Simulation summary

r2SCAN run on crystalline Re/amorphous HfSiO4 interface, with 2 interfacial O atoms per nm² (remark: a learned potential made the glass) finished: work function of the parted electrode = 5.074 eV, unrelaxed work of separation = 1.186 J/m²
r2SCAN run on C15 ZrMo2, neutral Mo-site vacancy (V_{Mo}), Mo-rich finished: unrelaxed formation energy = 3.85 eV, change of net moment = 0.0 μB
r2SCAN with HSE06 band edges run on Ba2Bi2O5 [P21/c], interstitial Bi, in the growth that favours it most (remark: further charges may be stable) finished: formation energy with Fermi level at valence band top (charge +1) = 2.33 eV, formation energy with Fermi level at valence band top (charge -1) = 7.46 eV
r2SCAN+rVV10 run on Ag2ZnSnTeS3 [Cm, monoclinic] finished: volume = 24 Å³/atom